Simulation summary

DFT (r2SCAN) gives Zn₂Au₄LaCa in P4/mmm a Fermi-level DOS projected onto Ca 3d orbitals (per eV per Ca atom) of 0.41, a Fermi-level DOS projected onto La 5d orbitals (per eV per La atom) of 0.95, a Fermi-level DOS projected onto La 4f orbitals (per eV per La atom) of 0.12, a Fermi-level DOS projected onto Au 5d orbitals (per eV per Au atom) of 0.052 and a Fermi-level DOS projected onto Zn 3d orbitals (per eV per Zn atom) of 0.004.
r2SCAN50 gives NiGeO₃ in R3c (remark: not the ground state) a V/N of 9.0 Å³ per atom.